PBEsol gives cinnabar (mercury sulfide) (space group P3$_{2}$21) a cell volume V of 139.7 Å³ and a number of atoms in the cell of 6.
PBE predicts that silicon-II has a cell volume V of 61.37 Å³ and a number of atoms in the cell of 4.
PW91 predicts that D03 GaFe$_{3}$ (space group Fm$\bar{3}$m) has a cell volume V of 189.8 Å³ and a number of formula units Z of 4.
SevenNet-l3i5 (machine-learned potential) gives AlAgSc$_{2}$ (space group Fm$\bar{3}$m) a cell volume V of 326.1 Å³ and a number of atoms in the cell of 16.
rev-vdW-DF2 predicts that W$_{3}$SSe$_{5}$ (space group Cm) has a cell volume V (18 atoms) of 364.3 Å³.
r²SCAN predicts that Ni$_{2}$MnLa (space group Pmmn) has a cell volume V of 1421 Å³ and a number of formula units Z of 20.
r²SCAN predicts that Ag$_{2}$CsAs (space group I4$_{1}$/amd) has a cell volume V of 558.6 Å³ and a number of atoms in the cell of 16.
PBEsol gives ZnNiLa$_{2}$O$_{6}$ (space group C2/m) a cell volume V of 226.5 Å³ and a number of atoms in the cell of 20.
r2SCAN+rVV10 predicts that defect chalcopyrite HgAl2Se4 (space group I-4) has a cell volume V of 357.3 Å³, a number of formula units Z of 2 and a volume per atom of 25.52 Å³.
PBEsol gives AlCuCoRu (space group F$\bar{4}$3m) a cell volume V of 193.7 Å³, a number of atoms in the cell of 16 and a volume per atom of 12.10 Å³.
r2SCAN+rVV10 predicts that Ba2ZnSi2O7 (space group C2/c) has a cell volume V (48 atoms) of 704.6 Å³.
r²SCAN gives LaCaSi (space group I4/mmm) a cell volume V of 348.8 Å³ and a number of atoms in the cell of 12.
PBEsol gives PdCaF$_{4}$ (space group I4/mcm) a cell volume V (Z = 4) of 319.7 Å³.
PBE predicts that Sn$_{2}$CSi (space group P3m1) has a cell volume V of 164.6 Å³ and a number of formula units Z of 2.
LDA gives SnAgAu$_{2}$ (space group P4/mmm) a cell volume V of 72.92 Å³ and a number of atoms in the cell of 4.
GFN1-xTB (tight binding) predicts that Sn3Ge5 (space group Amm2) has a cell volume V of 420.5 Å³, a number of formula units Z of 2 and a volume per atom of 26.28 Å³.
r2SCAN+rVV10 predicts that MoSnSe$_{4}$ (space group Cm) has a cell volume V of 279.5 Å³ and a number of atoms in the cell of 12.
r2SCAN+rVV10 gives Li2CeBr6 (space group P-31m) a cell volume V (Z = 1) of 254.3 Å³.
LDA gives InHf$_{4}$B$_{2}$P (space group P$\bar{6}$m2) a cell volume V of 132.9 Å³ and a number of formula units Z of 1.
HSE06 predicts that Ti$_{2}$SbS (space group R3m) has a cell volume V (hexagonal axes, 12 atoms) of 208.2 Å³.
r²SCAN predicts that IrMnLiO$_{6}$ (space group P312) (remark: doubtful) has a cell volume V of 95.59 Å³ and a number of formula units Z of 1.
r2SCAN+rVV10 gives Ga$_{2}$SiTe$_{5}$ (space group P$\bar{3}$m1) a cell volume V of 238.2 Å³ and a number of atoms in the cell of 8.
r²SCAN gives AlCa$_{3}$As$_{3}$ (space group Pnma) a cell volume V of 688.5 Å³, a number of formula units Z of 4 and a volume per atom of 24.59 Å³.
r²SCAN predicts that IrPdF$_{6}$ (space group R$\bar{3}$) has a cell volume V (hexagonal axes) of 316.1 Å³ and a number of formula units Z of 3.